First-principles data

* Ca₂LaNbO₆ in R3, #146, La_{Ca} center, site 3a at 0 0 0, in the growth that favours it most: r²SCAN with HSE06 band edges (remark: further charges may be stable) formation energy with Fermi level in mid gap -0.94 eV
* beta-plumbous oxide, Pbᵢ center, in the growth that favours it most: r²SCAN+rVV10 with HSE06 band edges (remark: further charges may be stable) formation energy with Fermi level in mid gap 2.61 eV
* Ga2AlSb3 in I-4m2, Mg on Ga's site, in the growth that favours it most: r²SCAN+rVV10 with HSE06 band edges formation energy with Fermi level in mid gap 0.34 eV
* Sn2TeS3 in C2/m, S vacancy, site 8j at 0.22 0.25 0.67, in the growth that favours it most: r²SCAN+rVV10 with HSE06 band edges (remark: further charges may be stable) formation energy with Fermi level in mid gap 0.67 eV
* anti-CdCl2-type cesium monoxide, V_{O} center, in the growth that favours it most: r²SCAN+rVV10 with HSE06 band edges (remark: further charges may be stable) formation energy with Fermi level in mid gap -0.29 eV
* AgZnInTe₃ in Cm, #8, Li_{Zn} center, in the growth that favours it most: r²SCAN+rVV10 with HSE06 band edges formation energy with Fermi level in mid gap -0.03 eV
* Bi₃ScO₆ in R-3, #148, N_{O} center, site 18f at 0.02 0.17 0.88, in the growth that favours it most: r²SCAN with HSE06 band edges (remark: further charges may be stable) formation energy with Fermi level in mid gap 2.70 eV
* Ta₂O₃(TeO₃)₂ in P2₁/c, #14, F_{O} center, site 4e at 0.28 0.07 0.91, in the growth that favours it most: r²SCAN with HSE06 band edges (remark: further charges may be stable) formation energy with Fermi level in mid gap 0.01 eV
* xenotime yttrium(III) phosphate in I4₁/amd, #141, Yᵢ center, in the growth that favours it most: r²SCAN with HSE06 band edges formation energy with Fermi level in mid gap 6.32 eV
* calcium monophosphide in P-62m, #189, Se_{P} center, site 4h at 1/3 2/3 0.2, in the growth that favours it most: r²SCAN with HSE06 band edges (remark: further charges may be stable) formation energy with Fermi level in mid gap 1.02 eV
* chalcopyrite AGS in I-42d, #122, S_{Ga} center, in the growth that favours it most: r²SCAN with HSE06 band edges formation energy with Fermi level in mid gap 2.23 eV
* Cd2SnSiP4 in I-4, In on Cd's site, site 2a at 0 0 0, in the growth that favours it most: r²SCAN with HSE06 band edges formation energy with Fermi level in mid gap 0.12 eV
* yttrium thiophosphate in I4₁/acd, #142, F_{S} center, site 32g at 0.09 0.11 0.0, in the growth that favours it most: r²SCAN with HSE06 band edges formation energy with Fermi level in mid gap 1.27 eV
* CdBeSe₂ in Pna2₁, #33, Li_{Be} center, in the growth that favours it most: r²SCAN with HSE06 band edges (remark: further charges may be stable) formation energy with Fermi level in mid gap 0.03 eV
* RbKS in Pnma, #62, Cl_{S} center, in the growth that favours it most: r²SCAN+rVV10 with HSE06 band edges formation energy with Fermi level in mid gap -0.33 eV
* Li₂ScIO₆ in R3, #146, V_{Li} center, site 3a at 0 0 0.49, in equilibrium with the phases into which the crystal would decompose: r²SCAN with HSE06 band edges (remark: further charges may be stable) formation energy with Fermi level in mid gap 0.68 eV
* BaGa2Ge2O8 in P21/c, O vacancy, site 4e at 0.01 0.08 0.3, in the growth that favours it most: r²SCAN with HSE06 band edges (remark: further charges may be stable) formation energy with Fermi level in mid gap 0.77 eV
* LaSb₃Te₆ in P2₁/m, #11, Sbᵢ center, in the growth that favours it most: r²SCAN+rVV10 with HSE06 band edges (remark: further charges may be stable) formation energy with Fermi level in mid gap 1.48 eV
* BaSrZn₂O₂Se₂ in P3m1, #156, V_{Sr} center, in the growth that favours it most: r²SCAN with HSE06 band edges (remark: further charges may be stable) formation energy with Fermi level in mid gap 2.73 eV
* cubic magnesium dioxide, C_{O} center, in equilibrium with the phases into which the crystal would decompose: r²SCAN with HSE06 band edges formation energy with Fermi level in mid gap 3.95 eV
* Ca₂(Se₂O₅)(SeO₃) in P-1, #2, La_{Ca} center, site 2i at 0.26 0.54 0.65, in the growth that favours it most: r²SCAN with HSE06 band edges formation energy with Fermi level in mid gap 0.69 eV
* Nb₂SiTe₄ in P2₁/c, #14, Sb_{Te} center, site 4e at 0.44 0.02 0.62, in the growth that favours it most: r²SCAN+rVV10 with HSE06 band edges formation energy with Fermi level in mid gap 0.61 eV
* Bi2O2(SO4) in C2/c, Zr on Bi's site, in the growth that favours it most: r²SCAN with HSE06 band edges (remark: further charges may be stable) formation energy with Fermi level in mid gap 0.47 eV
* HoCuS₂ in Pnma, #62, Sᵢ center, in the growth that favours it most: r²SCAN with HSE06 band edges (remark: further charges may be stable) formation energy with Fermi level in mid gap 1.31 eV
* MgZnTeSe in R3m, #160, Cr_{Mg} center, in the growth that favours it most: r²SCAN+rVV10 with HSE06 band edges formation energy with Fermi level in mid gap 0.78 eV
* CuCdAlTe₃ in Cm, #8, Al_{Cu} center, in the growth that favours it most: r²SCAN+rVV10 with HSE06 band edges formation energy with Fermi level in mid gap 1.74 eV
* half-Heusler VRuSb in F-43m, Ru vacancy, in the growth that favours it most: r²SCAN with HSE06 band edges (remark: further charges may be stable) formation energy with Fermi level in mid gap 2.00 eV
* chalcostibite CuSbS2 in Pnma, interstitial H, in the growth that favours it most: r²SCAN+rVV10 with HSE06 band edges formation energy with Fermi level in mid gap 1.47 eV
* arsenic(V) fluoride in I4/m, #87, V_{F} center, site 8h at 0.07 0.26 0, in the growth that favours it most: r²SCAN+rVV10 with HSE06 band edges (remark: By its imaginary polar vibration the perfect crystal would distort at 0 K, and these numbers are for the undistorted form) formation energy with Fermi level in mid gap 0.59 eV
* ErPO4 in I41/amd, interstitial Er, in the growth that favours it most: r²SCAN with HSE06 band edges formation energy with Fermi level in mid gap 6.82 eV
* Ca2Zr3O8 in C2/m, F on O's site, site 4i at 0.4 0 0.57, in the growth that favours it most: r²SCAN with HSE06 band edges (remark: further charges may be stable) formation energy with Fermi level in mid gap -1.16 eV
* BaZn₂(PO₄)₂ in P2₁/c, #14, V_{Ba} center, in the growth that favours it most: r²SCAN with HSE06 band edges (remark: further charges may be stable) formation energy with Fermi level in mid gap 0.87 eV